Q: What does r2SCAN shifted to the HSE06 gap give for HfOS in P213?
A: The optical absorption edge at 10 μm⁻¹ (direct transitions only) is 4.85 eV, the direct-transition absorption coefficient α(589 nm) is 0.00 per μm and the ideal solar cell efficiency for a 0.5 μm thick absorber with direct absorption only is 0.0 %.

Q: What does r2SCAN + SOC give for electrons in SrCuSeF in P4/nmm?
A: The Seebeck coefficient (1e+18 cm⁻³ doping, 300 K) is -336 μV/K, the Seebeck coefficient (1e+19 cm⁻³ doping, 300 K) is -154 μV/K and the Seebeck coefficient (1e+20 cm⁻³ doping, 300 K) is -44 μV/K.

Q: What does r²SCAN give for Zr4CuGa in I422?
A: The V/N is 19.6 Å^3/atom.

Q: What does r²SCAN give for Sr2Fe2OS2F2 in I4/mmm?
A: The calculated min. direct gap is 0.61 eV.

Q: What does r2SCAN with HSE06 band edges give for an oxygen vacancy (V_{O}) in Na14Cd2O9 in P-3 (on the 1a site, fractional coordinates 0, 0, 0) (remark: further charges may be stable)?
A: The photoluminescence linewidth at 300 K for recombination of a valence-band hole with the defect in charge state +1 is 0.50 eV.

Task: estimate the EV93 result for a neutral selenium vacancy (V_{Se}) (site 5 of 7) in Hf3SnSSe7 in P3m1 (supercell size: 36 atoms) (remark: doubtful: the moment doesn't fit the electron count, so bands are partly filled on this k-mesh).
Answer: net spin magnetisation per cell 1.731 Bohr magnetons and maximum atom-resolved spin moment 0.319 Bohr magnetons

Q: What does HSE06 + SOC give for holes in Li2PO2N in Cmc21 (remark: The holes are so heavy that they may hop rather than move in bands, which the calculation assumes)?
A: The Seebeck coefficient (1e+18 cm⁻³ doping, 600 K) is 893 μV/K, the Seebeck coefficient (1e+19 cm⁻³ doping, 600 K) is 695 μV/K, the Seebeck coefficient (1e+20 cm⁻³ doping, 600 K) is 496 μV/K and the Seebeck coefficient (1e+21 cm⁻³ doping, 600 K) is 298 μV/K.

Q: What does r²SCAN give for CaOsO3 in Pnma?
A: The d(log moment)/d(log volume) is 0.38 and the bulk modulus is 197 GPa.